r2SCAN + spin-orbit coupling gives CuCoPtS4 (copper cobalt platinum sulfide) [Imma, No. 74] (remark: The undoped crystal's own electrons and holes change the coefficient by 10 μV/K or more up to 10¹⁹ per cm³ at 600 K and up to 10²⁰ at 900 K, and the second set's often at heavier doping and lower temperature too. Those values, of which some even have their sign reversed, hang on the gap, and on giving electrons and holes the same relaxation time. r2SCAN usually makes a gap too narrow. HSE06 gives these bands a gap of 1.16 eV) a Seebeck coefficient S_a of the undoped material at 600 K of -404 μV K⁻¹, a Seebeck coefficient S_a of the undoped material at 900 K of -302 μV K⁻¹, a Seebeck coefficient along b at zero doping and T = 600 K of -423 μV K⁻¹, a Seebeck coefficient along b at zero doping and T = 900 K of -300 μV K⁻¹, a S_c (undoped, 600 K) of -420 μV K⁻¹ and a S_c (undoped, 900 K) of -299 μV K⁻¹. HSE06 predicts that Ga2HfS4 (gallium hafnium sulfide) [P3m1, No. 156] has a computed band gap of 1.4 eV. r2SCAN gives La5In4Ge (lanthanum indium germanide) [P4/mmm, No. 123] a V_zz at the Ge nucleus of 10.9 ×10²¹ V/m², an EFG asymmetry parameter η at the Ge site of 0.00, a magnitude of the Ge quadrupole coupling constant of 51.9 MHz and a position of the highest-frequency peak in the germanium NQR spectrum of 8.65 MHz. r2SCAN with HSE06 band edges predicts that a lithium substitutional on strontium in SrBi6O4(PO4)4 [P-1, No. 2] (in the growth that favours it most) (remark: further charges may be stable) has an E_form (E_F at midgap) of -0.23 eV. r2SCAN+U predicts that ZnAlCrO4 (zinc aluminum chromium oxide) [Imma, No. 74] (at 300 K) has a phonon thermal conductivity (κ_ph) of 34 W/(m K), a κ_lat without phonon-isotope scattering of 35 W/(m K), a phonon thermal conductivity for a grain size of 100 nm of 15 W/(m K), a thermal diffusivity of the lattice of 11 mm²/s, a constant-volume heat capacity of 2.94 MJ/(m³ K) and a heat-capacity-weighted anharmonic linewidth (% of frequency) of 0.71. r2SCAN gives Zr4Nb2Au3C3 (zirconium niobium gold carbide) [C2/c, No. 15] a total DOS at the Fermi energy calculated with SOC of 0.56 per eV per atom. r2SCAN predicts that Rh4PtAl5 intermetallic [P4/mmm, No. 123] has an elastic stiffness constant C11 of 249 GPa, an elastic stiffness constant C12 of 225 GPa, an elastic stiffness constant C13 of 171 GPa, an elastic stiffness constant C33 of 294 GPa, an elastic stiffness constant C44 of 114 GPa and an elastic stiffness constant C66 of 118 GPa. PBEsol gives In2CS [P-4m2] a mean atomic volume of 20 Å³ per atom. r2SCAN predicts that Mg3Zr [P4/nmm] has a Drude plasma energy ħΩ_p of 4.80 eV, an rms band velocity at the Fermi level of 6.01 ×10⁵ m/s, a product of resistivity and mean free path of 15.3 ×10⁻¹⁶ Ω m², a lowest plasma frequency ω_p of 3.55 eV, a max. plasma freq. of 5.31 eV and an electrical resistivity times electron mean free path (ρ·λ) for transport along the best axis of 13.0 ×10⁻¹⁶ Ω m². r2SCAN+U predicts that quadruple perovskite LaCu3Mn4O12 has a magnetization of 0.59 T and a spin polarization P at the Fermi energy of 100 %. r2SCAN predicts that FeIr8 intermetallic [I4/mmm, No. 139] (remark: doubtful: the average over energy may be far from the value at the Fermi level itself, and can even change the other way) has an average DOS within approximately ±0.2 eV of the Fermi level of 0.886 states/eV per atom. r2SCAN gives ordered Sc0.2Al0.8TiN2 [P3m1, No. 156] a shear modulus G of 151 GPa and an elastic modulus (E) of 376 GPa. r2SCAN gives Ni2Si [Pnma] (at 600 K) a third-order anharmonic force in classically sampled thermal configurations as a percent of the harmonic force of 26, a four-phonon share of heat-carrying phonon scattering in per cent of 15 and a 100 × κ_C/(κ_P + κ_C) of 20. r2SCAN gives a beryllium substitutional on gallium paired with an oxygen substitutional on arsenic in gallium(III) arsenide (GaAs) an association energy for Be_{Ga}^{-} + O_{As}^{+} -> (Be_{Ga}-O_{As})^{0} (positive if bound) of 0.63 eV. r2SCAN+rVV10 predicts that YHCl2 [P63/mmc, No. 194] has an electron DOS mass m_de of 6.7 m₀, a conduction-band effective DOS at 300 K of 4.3e+20 cm⁻³, a CB1–CB2 separation of 0.00 eV, a hole mass of 1.7 m₀, a m*_DOS,h of 2.0 m₀ and a 300 K effective density of valence-band states N_V of 6.9e+19 cm⁻³. HSE06 predicts that uranyl chloride (UO2Cl2) [Pnma, No. 62] has an electronic dielectric constant of 3.48, an index of refraction (n) of 1.86, a refractive index anisotropy (Δn) of 0.290, a R (below E_g) of 0.091 and an electronic polarizability volume of 11.6 Å³ per formula unit. rVV10 gives VTe2 [P-3m1] (+1.2% shear strain between [1-100] and [0001]) a lowest zone-center optical phonon frequency (negative if imaginary) of 97.46 cm⁻¹. r2SCAN predicts that Fr2RbPbF6 [Fm-3m] has an average atomic basin volume of francium from Bader analysis of 43.0 Å^3, an average atomic basin volume of rubidium from Bader analysis of 24.0 Å^3, an average atomic basin volume of lead from Bader analysis of 16.6 Å^3 and an average atomic basin volume of fluorine from Bader analysis of 18.1 Å^3. r2SCAN+rVV10 gives the 119Sn Mössbauer spectrum of InSnS2 (indium tin sulfide) [P-1, No. 2] a mean isomer shift δ with respect to CaSnO3 or SnO2 of 3.22 mm/s. r2SCAN+rVV10 with HSE06 band edges gives Fm-3m NaF(100) on P21/c La2SiO5(100), fit 2 a valence band step from La2SiO5 to NaF of -2.35 eV and a conduction band step from La2SiO5 to NaF of 0.241 eV. r2SCAN predicts that LiSi2N3 [Cmc21, No. 36] has an elastic stiffness constant C11 of 365 GPa, an elastic stiffness constant C12 of 81.5 GPa, an elastic stiffness constant C13 of 70.6 GPa, an elastic stiffness constant C22 of 326 GPa, an elastic stiffness constant C23 of 66.9 GPa and an elastic stiffness constant C33 of 398 GPa. r2SCAN+rVV10 with HSE06 band edges gives the selenium self-interstitial in In2Te2Se [Cc, No. 9] a transition level ε(2+/+) measured from the VBM of 0.23 eV and a transition level ε(2+/+) measured down from the CBM of 1.45 eV. r2SCAN + spin-orbit coupling gives Zr6CrBi2 intermetallic [P-62m, No. 189] an anisotropy constant K of 0.11 MJ/m³, an E_MCA of 0.14 meV per magnetic atom and a spin magnetization μ₀M of 0.16 T. r2SCAN+U gives K3Na3NiF8 (potassium sodium nickel fluoride) [R-3m, No. 166] a μ_Ni of 1.75 μB.